DFT results

With DFT (r2SCAN), we obtain for Rb$_2$H$_2$Se (space group C2/c) a unit-cell volume of 521.2 Å³ and a number of formula units Z of 4.

With PET-OMAD-S (machine-learned potential), we obtain for ordered Ag$_5$Te$_2$Se$_{0.5}$S$_{0.5}$ (space group C2) a unit cell volume of 784.4 Å³, a number of atoms in the cell of 32 and a volume per atom of 24.51 Å³.